Computed values

1. chromium palladium phosphide CrPdP (space group P-62m): DFT (r2SCAN) shortest Pd–P bond length 2.38 Å, shortest Cr–P bond length 2.53 Å
2. C4H4BI3N2 (space group P-1): optPBE-vdW calculated E_g^dir 1.492 eV
3. copper niobium oxide Cu2NbO3 (space group P-1): DFT (r2SCAN) average volume per atom 13.4 Å³ per atom
4. iron orthotantalate (FeTaO4) (space group Cmmm): r²SCAN+U CBM effective mass 3.50 m0
5. Cr3V(PO4)6 (space group P1): r²SCAN+U E_VBM − E_VBM(opposite spin) 0.48 eV, energy separation between the spin-up and spin-down conduction band minima 1.44 eV
6. Mo2Co3Cu intermetallic (space group P-6m2): PBEsol+DMFT largest screened d-shell local moment in the paramagnetic phase 0.454 Bohr magnetons, largest unscreened (instantaneous) d-shell local moment 1.761 Bohr magnetons, ratio of the quasiparticle effective mass to the band mass 1.679
7. beryllium silicon nitride (BeSiN2) (space group R32): hybrid DFT (HSE06) net magnetic moment μ 0.00 μB/atom
8. Pd4PtBi intermetallic (space group C2/m): DFT (r2SCAN) Fermi-level DOS projected onto Pd 4d orbitals (per eV per Pd atom) 0.43, Fermi-level DOS projected onto Pt 5d orbitals (per eV per Pt atom) 0.73, Fermi-level DOS projected onto Bi 6s orbitals (per eV per Bi atom) 0.052, Fermi-level DOS projected onto Bi 6p orbitals (per eV per Bi atom) 0.31
9. SbSe2 (space group C2/m): HSE06 + spin-orbit coupling thermopower S (undoped, T = 600 K) -198 uV/K, thermopower S (undoped, T = 900 K) -132 uV/K
10. magnesium manganese indium sulfide Mg2MnIn3S8 (space group C2/m): DFT (r2SCAN) average volume per atom 21.8 Å³ per atom
11. Li4FeW2SbO12 (space group P1): r²SCAN+U net magnetic moment μ 0.00 μB/atom
12. film of NbSe2 (0001) on Hf3AlN (010): r²SCAN+rVV10 work of interfacial separation 3.24 J/m2, closest atomic contact across the interface 2.54 Å, CPD 1.39 eV
13. ordered Hg0.5Cd0.5S0.5Te0.5 (space group R3m), +1% (0001) biaxial strain: DFT (r2SCAN) lowest zone-center optical phonon frequency (negative if imaginary) 20.40 1/cm
14. Mg2Au4Sn (space group C2/m): DFT (r2SCAN) average Mg Bader charge 1.64 e, average Au Bader charge -0.94 e, average Sn Bader charge 0.48 e
15. TiV4W3 intermetallic (space group P4/mmm): DFT (r2SCAN) shortest V–W bond length 2.65 Å, shortest Ti–V bond length 2.68 Å
16. yttrium zinc germanide YZn4Ge2 (space group R-3m): DFT (r2SCAN) average volume per atom 19.9 Å³ per atom
17. CoNi3Se4 (space group P-43m): MACE-MPA-0 (machine-learned potential) average volume per atom 18.8 Å³ per atom
18. Li(H2SeO3)(HSeO3) (space group Pc): PBE0 formation energy -1.05 eV per atom [experimental value: formation enthalpy = -1371.7 kJ/mol (single crystal, 298.15 K, solution calorimetry)]
19. rubidium silver gold phosphide Rb4AgAuP2 (space group C2/m): r²SCAN+rVV10 ΔE_hull 0.0 meV per atom, cohesive energy of the solid 2.66 eV per atom, crystal density 4.87 g/cm^3, energy of formation including the spin-orbit interaction -0.486 eV per atom
20. BaSr3Mg8 (space group P3m1): DFT (r2SCAN) Im ε_inter at ħω = 3 eV 5.5, Im ε_inter at ħω = 5 eV 1.9
21. In3AlPAs3 (space group R3m), +3% uniaxial strain along [1-100], other dimensions held: DFT (PBEsol) lowest zone-center optical phonon frequency (negative if imaginary) 36.68 1/cm
22. ruthenium monoboride (RuB) (space group P-6m2), +1% (10-10) biaxial strain: DFT (PBEsol) lowest zone-center optical phonon frequency (negative if imaginary) 536.9 1/cm
23. LaInTeO6 (space group P-31c), T = 600 K: DFT (r2SCAN) 3rd-order/2nd-order force ratio in percent for thermal displacements with classical statistics 19, percent 4-phonon contribution to τ⁻¹ of heat-carrying phonons 8, off-diagonal contribution to lattice thermal conductivity in percent 13
24. calcium protactinium plutonium arsenide Ca3Pa2PuAs6 (space group C2/m): r²SCAN+rVV10 average volume per atom 25.7 Å³ per atom
25. Pb2ZnSeTe2 (space group I-4m2): TASK hole eff. mass (directional harmonic avg.) 0.613 m0
26. Mn7Pd intermetallic (space group Im-3m): hybrid DFT (HSE06) bulk modulus B 71 GPa
27. CaRh4Sn6 intermetallic (space group I-42m): DFT (r2SCAN) electric field gradient V_zz at Ca 3.48 ×10²¹ V/m², Ca-site field-gradient asymmetry parameter 0.00, absolute value of the nuclear quadrupole coupling constant of calcium 3.44 MHz, maximum calcium nuclear quadrupole resonance (NQR) frequency 0.737 MHz, electric field gradient V_zz at Rh -4.80 ×10²¹ V/m², Rh-site field-gradient asymmetry parameter 0.46
28. SrAg2 (space group Imma): DFT (r2SCAN) real permittivity ε′ at 633 nm -10, optical dielectric constant (imaginary part, 633 nm) 15
29. YTlSeTe (space group P-6m2), (11-20) surface, 8.4 Å film: mBEEF (remark: doubtful: it includes the strain energy of another functional's geometry) specific surface energy 0.41 J/m2
30. CaLa4Ga5 intermetallic (space group P4/mmm): DFT (r2SCAN) width of the hyperbolic frequency range 0.00 eV, avg. Im ε_inter for λ from 800 to 2500 nm 36
31. CrMnAl24 intermetallic (space group C2/m): DFT (r2SCAN) max. atomic-sphere spin moment m_s 2.01 Bohr magnetons
32. barium titanium telluride Ba2TiTe4 (space group P2_1/m): r²SCAN+rVV10 elastic tensor component C44 13.7 GPa, elastic tensor component C55 19.3 GPa, elastic tensor component C66 6.9 GPa, elastic tensor component C15 -12.4 GPa, elastic tensor component C25 -0.4 GPa, elastic tensor component C35 6.7 GPa